DFT results

r²SCAN predicts that K4MnZn3F12 (space group #166) (remark: another spin order may be lower) has a magnetic moment of 5.0 μB/formula unit.
r²SCAN predicts that MgCo3Zn2 (space group #191) has a total spin moment of 4.81 μB per formula unit.
r²SCAN predicts that Sc2W3N6 (space group #193) has a total spin moment of 0.00 μB per formula unit.
HSE predicts that Mg5CoNi2O8 (space group #123) (remark: not the ground state) has a magnetic moment of 7.00 μB per formula unit.
r²SCAN predicts that NaNbWO6 (space group #1) has a total magnetic moment of 0.00 μB per formula unit.
r²SCAN+rVV10 gives Sn3S2Cl2 (space group R-3m) a net moment per formula unit of 0.00 μB.
DFT-LDA gives MnTe (space group F-43m) (remark: other calculations of this phase find no net moment) a magnetic moment per formula unit of 4.89 μB.
HSE gives NbMo2ReS8 (space group #156) (remark: doubtful: the k-mesh, or the interpolation on it, may be too coarse; another spin order may be lower) a net moment per formula unit of 1.40 μB.